First-principles data

* Be4NiO5 (No. 29): r2SCAN+U modulus of rigidity 129.7 GPa, tensile modulus 322 GPa
* Mg2RhGa6 (No. 164): r²SCAN Mg-site V_zz 1.19 ×10²¹ V/m², magnesium electric field gradient (EFG) asymmetry parameter 0.00, Mg NQCC (absolute value) 5.70 MHz, highest NQR transition frequency for Mg 1.71 MHz, Rh-site V_zz -3.64 ×10²¹ V/m², rhodium electric field gradient (EFG) asymmetry parameter 0.00
* Sc2Rh3Zn (No. 164): r²SCAN (remark: metallic, and in good metals electrons carry most of the heat) B/G ratio 2.40, longitudinal acoustic velocity 5.46 km s⁻¹, transverse elastic wave velocity v_t 2.83 km s⁻¹, average sound velocity 3.17 km s⁻¹, Debye temperature θ_D 380 K, minimum phonon thermal conductivity 1.0 W/mK
* Li8TiS6 (No. 185): r²SCAN formation energy -1.5 eV per atom